Calculated properties

La₂CaSnO₆ (space group No. 148) was studied in r2SCAN meta-GGA, where its unit cell volume (hexagonal axes, Z = 3) equals 436.3 Å³ and its volume per atom equals 14.54 Å³.
MnSc₂O (space group No. 160) was studied in r2SCAN+rVV10, where its unit cell volume (hexagonal axes) equals 180.6 Å³, its number of formula units Z equals 3 and its volume per atom equals 15.05 Å³.
K₂CoPdF₆ (space group No. 123) was studied in DFT (PBEsol), where its unit cell volume (Z = 1) equals 142.8 Å³.
Within PET-OMAD-S (machine-learned potential), CaB₂C₂ (space group No. 58) is found to have a unit cell volume (10 atoms) of 108.3 Å³ and a volume per atom of 10.83 Å³.
SiSe (space group No. 115) was studied in r2SCAN+rVV10, where its unit cell volume equals 1882 Å³ and its number of atoms in the cell equals 80.
Within MACE-MPA-0 (machine-learned potential), ZrO2 (space group P42/nmc) is found to have a conventional cell volume (6 atoms) of 70.57 Å³.
Within r2SCAN meta-GGA, Sc₂VZn (space group No. 123) (remark: not the ground state; doubtful) is found to have a unit-cell volume of 73.48 Å³ and a number of formula units Z of 1.
Within r2SCAN+D4, Nb₃S₂ (space group No. 139) is found to have a unit cell volume of 175.5 Å³ and a number of atoms in the cell of 10.
Within DFT (PBE), CoB (space group No. 62) is found to have a unit cell volume (Z = 4) of 62.21 Å³.
Within DFT (PBE), Mo₄Al₂CO (space group No. 164) is found to have a unit cell volume (8 atoms) of 105.4 Å³ and a volume per atom of 13.17 Å³.
Sc₂NiS (space group No. 63) was studied in r2SCAN meta-GGA, where its volume of the unit cell (16 atoms) equals 274.9 Å³.
CaLaRh2Sn4 (space group P-1) was studied in DFT (PBEsol), where its conventional cell volume equals 357.7 Å³ and its number of atoms in the cell equals 16.
Ca2Cd3Cu2 (space group C2/m) was studied in r2SCAN meta-GGA, where its conventional cell volume (Z = 2) equals 304.4 Å³ and its volume per atom equals 21.74 Å³.
Within r2SCAN meta-GGA, Na₂CrTi₂S₆ (space group No. 12) is found to have a cell volume of 430.3 Å³ and a number of atoms in the cell of 22.
TaNiGe (space group No. 129) was studied in r2SCAN meta-GGA, where its unit cell volume (6 atoms) equals 84.66 Å³.
Within PBE0, BaCa₂Y₆O₁₂ (space group No. 174) is found to have a unit cell volume (Z = 1) of 303.7 Å³ and a volume per atom of 14.46 Å³.
MgHgSeS (space group No. 160) was studied in r2SCAN+rVV10, where its cell volume (hexagonal axes, 12 atoms) equals 307.9 Å³.
Sc₃Ru₂Pt (space group No. 123) was studied in r2SCAN meta-GGA, where its unit cell volume (6 atoms) equals 100.6 Å³.
NaBH4 (space group P42/nmc) was studied in r2SCAN+rVV10, where its volume of the conventional unit cell (12 atoms) equals 104.6 Å³ and its volume per atom equals 8.720 Å³.
ScIn₃C₃ (space group No. 187) was studied in DFT (PBEsol), where its unit cell volume equals 122.4 Å³, its number of atoms in the cell equals 7 and its volume per atom equals 17.48 Å³.
ScCdPd₄ (space group No. 216) was studied in r2SCAN meta-GGA, where its unit cell volume (Z = 4) equals 408.2 Å³ and its volume per atom equals 17.01 Å³.
Within MACE-MPA-0 (machine-learned potential), Pd₂NiAg₂Cu₇ (space group No. 25) is found to have a unit cell volume of 162.3 Å³ and a number of formula units Z of 1.
PbSi₄CGe₄ (space group No. 160) was studied in r2SCAN meta-GGA, where its cell volume V (hexagonal axes, 30 atoms) equals 622.3 Å³.
Within BEEF-vdW, NaSr₃SbO₆ (space group No. 167) is found to have a unit-cell volume (hexagonal axes) of 1004 Å³ and a number of formula units Z of 6.
Within DFT (PBEsol), ScNi2Al (space group P63/mmc) is found to have a unit cell volume (Z = 2) of 113.1 Å³.
CrSnSbO₆ (space group No. 163) was studied in r2SCAN+U, where its unit cell volume equals 198.9 Å³ and its number of formula units Z equals 2.
Within r2SCAN+rVV10, Heusler Fe₂TiSn is found to have a volume of the conventional unit cell (16 atoms) of 228.0 Å³.
Within r2SCAN meta-GGA, CaRuAsF (space group No. 129) is found to have a unit cell volume of 132.7 Å³, a number of formula units Z of 2 and a volume per atom of 16.59 Å³.
GeCoSi (space group No. 216) was studied in DFT (PBEsol), where its unit cell volume equals 161.8 Å³, its number of formula units Z equals 4 and its volume per atom equals 13.48 Å³.
Within r2SCAN meta-GGA, Ag₂AuCu₅ (space group No. 65) is found to have a unit cell volume (Z = 2) of 220.3 Å³.
Within HISS, CsSeO4 (space group P-1) is found to have a conventional cell volume of 256.2 Å³ and a number of atoms in the cell of 12.
cubic YOF (space group No. 216) was studied in r2SCAN meta-GGA, where its unit cell volume equals 155.9 Å³, its number of atoms in the cell equals 12 and its volume per atom equals 12.99 Å³.